First-principles data

Task: estimate the r²SCAN+D3(BJ) result for C10Cl8 in P21/c.
Answer: volume of the conventional unit cell (36 atoms) 650.4 Å³

Q: What does r2SCAN meta-GGA give for rhombohedral Ir₄MgSc₃ in R3̄m, rhombohedral?
A: The volume of the conventional unit cell (hexagonal axes, 24 atoms) is 385.9 Å³ and the volume per atom is 16.08 Å³.

Task: estimate the MACE-MPA-0 (machine-learned potential) result for L12 Pb₃Na.
Answer: volume of the conventional unit cell 119.3 Å³, number of atoms in the cell 4 and volume per atom 29.83 Å³

Task: estimate the r²SCAN+U result for Sr16Co7MnTe8O48 in P-1.
Answer: volume of the conventional unit cell 1014 Å³ and number of atoms in the cell 80

Task: estimate the r²SCAN+rVV10 result for LiCrS2 in Fd-3m.
Answer: volume of the conventional unit cell (Z = 16) 997.1 Å³ and volume per atom 15.58 Å³

Task: estimate the DFT (PBE) result for In2AsP in P3m1.
Answer: volume of the conventional unit cell 112.0 Å³ and number of formula units Z 1

Q: What does r2SCAN meta-GGA give for antiperovskite InLa₃C?
A: The volume of the conventional unit cell is 145.1 Å³ and the number of formula units Z is 1.

Q: What does r2SCAN meta-GGA give for hexagonal Zn₃CuRh₂U₃ in P6̄2m, hexagonal?
A: The volume of the conventional unit cell (Z = 1) is 167.7 Å³.

Q: What does DFT (PBEsol) give for orthorhombic Mg₂BaO₃ in Immm, orthorhombic?
A: The volume of the conventional unit cell is 157.0 Å³ and the number of atoms in the cell is 12.

Q: What does r2SCAN meta-GGA give for Sc2CuAl3 in R-3m?
A: The volume of the conventional unit cell (hexagonal axes, Z = 3) is 306.7 Å³ and the volume per atom is 17.04 Å³.

Task: estimate the r²SCAN+rVV10 result for tetragonal BaS₃ in P4̄2₁m, tetragonal.
Answer: volume of the conventional unit cell (Z = 2) 196.6 Å³ and volume per atom 24.57 Å³

Q: What does SCAN+rVV10 give for AlGaSe2 in Cm (remark: doubtful: the cell isn't fully relaxed)?
A: The volume of the conventional unit cell is 595.2 Å³, the number of atoms in the cell is 24 and the volume per atom is 24.80 Å³.

Task: estimate the DFT-LDA result for A15 Mo3Al in Pm-3n.
Answer: volume of the conventional unit cell (Z = 2) 117.9 Å³

Task: estimate the r2SCAN meta-GGA result for trigonal MoBaPO₆ in P312, trigonal.
Answer: volume of the conventional unit cell (9 atoms) 123.1 Å³

Task: estimate the r²SCAN-L result for trigonal CuGeBi in P3m1, trigonal.
Answer: volume of the conventional unit cell 67.55 Å³ and number of formula units Z 1

Task: estimate the r2SCAN meta-GGA result for BaCaSn in Pnma.
Answer: volume of the conventional unit cell (12 atoms) 457.8 Å³